DFT results

RbKTeBr4I2 (Cm) by HSE06 hybrid DFT -> D_calc 3.790 g/cc, average nearest-neighbour interatomic distance 2.938 Å, avg. distance from K to its 5 NNs 3.526 Å, avg. distance from Rb to its 5 NNs 3.614 Å
SnHfS2Se2 (P3m1) by r2SCAN+rVV10 -> D_calc 5.895 g/cc, average nearest-neighbour interatomic distance 2.606 Å, unit-cell edge length a 3.717 Å, length of lattice vector c 24.44 Å, average Hf-site bond length (6 nearest neighbors) 2.611 Å
RbMgH3 (R-3m) by r2SCAN meta-GGA -> D_calc 2.478 g/cc, average nearest-neighbour interatomic distance 2.182 Å, unit-cell edge length a 5.975 Å, length of lattice vector c 22.00 Å, avg. distance from Rb to its 12 NNs 3.048 Å
a-SiO2–Sc2O3 (83 mol% SiO2, 17 mol% Sc2O3) by a learned potential -> mass density ρm 2.563 g/cc, number density 70.325 atoms/nm³, mean cation coordination number 4.412
CaV2O6 (C2/m) by r2SCAN+rVV10 -> D_calc 3.27 g/cc, decomposition energy (negative if stable) 8 meV/atom, E_coh per atom 6.08 eV/atom
Ca2IrCuC (P4/mmm) by r2SCAN meta-GGA -> D_calc 5.890 g/cc, average nearest-neighbour interatomic distance 2.411 Å, unit-cell edge length a 5.076 Å, length of lattice vector c 3.807 Å, average Cu-site bond length (22 nearest neighbors) 3.630 Å
amorphous Hf60Al19Zr16Ti5 oxide by r2SCAN+rVV10 (remark: a learned potential made the glass) -> material density 7.528 g/cc, E 132 GPa, mean cation coordination number 5.95, mean nearest-neighbour bond distance 2.056 Å, formation energy E_f -3.60 eV/atom
a-B2O3–Al2O3–MgO–SiO2 (44.4 mol% B2O3, 14.3 mol% Al2O3, 28.6 mol% MgO, 12.7 mol% SiO2) by r2SCAN+rVV10 (remark: a learned potential made the glass) -> material density 2.431 g/cc, E 67.691 GPa, mean cation coordination number 3.815, mean nearest-neighbour bond distance 1.651 Å, formation energy E_f -2.772 eV/atom
Sc2Mg5N (R-3m) by r2SCAN meta-GGA -> D_calc 2.30 g/cc, decomposition energy (negative if stable) 35 meV/atom, E_coh per atom 3.20 eV/atom, density of states at the Fermi level 0.63 per eV per atom
Zr3Ti3NiSb2 (P-62m) by r2SCAN meta-GGA -> D_calc 6.81 g/cc
Y2MoO6 (C2/c) by r2SCAN meta-GGA -> D_calc 5.35 g/cc, decomposition energy (negative if stable) -42 meV/atom, E_coh per atom 6.64 eV/atom
La3Pb4 (Immm) by r2SCAN meta-GGA -> D_calc 8.636 g/cc, average nearest-neighbour interatomic distance 3.233 Å, unit-cell edge length a 4.525 Å, unit-cell parameter b 4.814 Å, length of lattice vector c 21.99 Å, mean first-shell distance ⟨R⟩ for the Pb site 3.126 Å